## La2Ni2O3N [Fmmm, #69]
DFT-PBEsol results
net moment m per formula unit: 0.45 μ_B

## SiS [Cmcm, #63]
r2SCAN+rVV10 results
net moment m per formula unit: 0.00 μ_B

## Tm4SnSe3 [I4/mmm]
DFT-r2SCAN results
remark: 4f moments left out
net moment m per formula unit: 0.00 μ_B

## yttrium selenide Y2Se3 [Immm, #71]
r2SCAN+rVV10 results
net moment m per formula unit: 0.00 μ_B

## Bi2SbTe [R-3m, #166]
r2SCAN+rVV10 results
net moment m per formula unit: 0.00 μ_B

## intermetallic Os2TaAl [Fm-3m, #225]
DFT-HSE06 results
net moment m per formula unit: 0.00 μ_B

## ScMnFe2Co2 [Imm2]
DFT-r2SCAN results
remark: another spin order may be lower
net moment m per formula unit: 11.56 μ_B

## potassium gadolinium copper fluoride KGdCu2F8 [I422, #97]
r2SCAN+U results
net moment m per formula unit: 0.00 μ_B

## intermetallic PtTl [P6/mmm, #191]
DFT-r2SCAN results
net moment m per formula unit: 0.00 μ_B

## paraelectric hexagonal YMnO3
LDA+U results
remark: other calculations of this phase find no net moment
net moment m per formula unit: 4.0 μ_B

## strontium lanthanum scandium oxide SrLaScO4 [Cmc2_1, #36]
DFT-PBE results
net moment m per formula unit: 0.00 μ_B

## TiVPb2S8 [P-3m1]
DFT-r2SCAN results
remark: another spin order may be lower
net moment m per formula unit: 1.00 μ_B

## Na2MgCoF6 [R3]
DFT-HSE06 results
remark: another spin order may be lower
net moment m per formula unit: 3.0 μ_B

## PdPS [Pbcn, #60]
r2SCAN+rVV10 results
net moment m per formula unit: 0.00 μ_B

## BiVAs2Cl2 [P-6m2]
r2SCAN+rVV10 results
remark: another spin order may be lower
net moment m per formula unit: 0.95 μ_B

## K2ZnS2 [Ibam]
r2SCAN+rVV10 results
net moment m per formula unit: 0.00 μ_B

## Mn3B7O13I [F-43c]
r2SCAN+U results
net moment m per formula unit: 0.00 μ_B

## intermetallic LiGaAl [I4_1/amd, #141]
DFT-r2SCAN results
net moment m per formula unit: 0.00 μ_B

## Ba3HfSe5 [P4/mbm]
DFT-r2SCAN results
net moment m per formula unit: 0.00 μ_B

## magnesium iron oxide Mg4Fe3O7 [R3, #146]
r2SCAN+rVV10 results
net moment m per formula unit: 0.00 μ_B

## Cu3Ga2CrO6 [P63/mcm]
r2SCAN+U results
net moment m per formula unit: 0.00 μ_B

## intermetallic Mg2CoGa [P6_3/mmc, #194]
r2SCAN+rVV10 results
net moment m per formula unit: 0.00 μ_B

## barium zinc nitride Ba2ZnN2 [I4/mmm, #139]
DFT-r2SCAN results
net moment m per formula unit: 0.00 μ_B

## sodium bismuth niobium sulfide NaBiNb2S4 [R-3m, #166]
r2SCAN+rVV10 results
net moment m per formula unit: 0.00 μ_B